Formula	Space group	Method	Result
MnRuIrGe	F-43m	r2SCAN + spin-orbit coupling	orbital moment μL of Ru with magnetisation parallel to [1 −1 1] -0.020 μ_B
FeV2O6	P42nm	r2SCAN + spin-orbit coupling	Fe orbital magnetic moment (spin quantization axis along c) 0.017 μ_B; local orbital moment on Fe for spin quantisation along the a axis 0.013 μ_B
AgMn4Se8	F-43m	r2SCAN + spin-orbit coupling	local orbital moment on Ag for spin quantisation along the a axis 0.005 μ_B; local orbital moment on Mn for spin quantisation along the a axis 0.020 μ_B
MnFe3Co4	Im-3m	r2SCAN + spin-orbit coupling	local orbital moment on Mn for spin quantisation along the a axis 0.007 μ_B; local orbital moment on Fe for spin quantisation along the a axis 0.043 μ_B; local orbital moment on Co for spin quantisation along the a axis 0.056 μ_B
D019 MoCo3	-	r2SCAN + spin-orbit coupling	Mo orbital magnetic moment (spin quantization axis along c) -0.004 μ_B; Co orbital magnetic moment (spin quantization axis along c) 0.052 μ_B; local orbital moment on Mo for spin quantisation along the a axis 0.002 μ_B; local orbital moment on Co for spin quantisation along the a axis 0.048 μ_B